Computed values

* Sc2Ru3Al (Cmmm): r²SCAN compression modulus 169 GPa
* CsPuGeS₃ (P2₁/m): r²SCAN+rVV10 shifted to the HSE06 gap long-wavelength index of refraction 2.45, high-frequency dielectric constant 5.98, index of refraction at 589 nm 2.65, long-wavelength birefringence 0.487, optical anisotropy Δn (589 nm) 0.768, lowest photon energy with direct absorption coefficient α_dir ≥ 1 μm⁻¹ 1.61 eV
* Ti₃NbZn₈ (P3m1): r²SCAN density of electronic states g(E) within roughly 0.4 eV on either side of the Fermi level 0.526 states/eV per atom, spin polarization near the Fermi level -22.40 %, maximum site-projected spin moment 1.069 μ_B
* C1b MgAgAs: r²SCAN ε2 at 3 eV excluding the intraband (Drude) term 6.7, ε2 at 5 eV excluding the intraband (Drude) term 14
* CsHgBrI2 (P21/m), (001) surface, 8.2 Å film: HSE06 mean nearest-neighbour (NN) spacing 2.905 Å, film thickness measured between the outermost atomic centers 6.106 Å, min. internuclear distance 2.561 Å
* SnTa2O6 (C2/c), In on Sn's site: r²SCAN with HSE06 band edges (+/0) defect level above the top of the valence band 0.92 eV, (+/0) defect level below the bottom of the conduction band 2.11 eV, (0/-) defect level above the top of the valence band 1.40 eV, (0/-) defect level below the bottom of the conduction band 1.64 eV
* (010)-oriented Li₃TaO₄ surface (C2/m), 7.6 Å thick film: SevenNet-l3i5 (machine-learned potential) surface energy σ 1.36 J/m2
* monolayer GaS stacked on monolayer MoS₂: HSE06 with r²SCAN's spin-orbit shift calculated Eg(MoS₂) 2.07 eV, calculated Eg(GaS) 3.30 eV
* Co₅IrGa₆ (Cmmm): r²SCAN elastic stiffness constant C44 110 GPa, elastic stiffness constant C55 110 GPa, elastic stiffness constant C66 42.5 GPa
* HfNbCAs (P-3m1): r²SCAN ρλ figure of merit along the worst transport axis 32.2 ×10⁻¹⁶ Ω m²
* NiO (R-3m), -0.75% uniaxial strain along [1-100]: HSE06 (remark: doubtful) average electron effective mass 0.98 m0
* Rb₂MnP₄O₁₂ (P2₁/c): HSE06 largest absolute integrated magnetization in any Mn atomic sphere 4.31 μ_B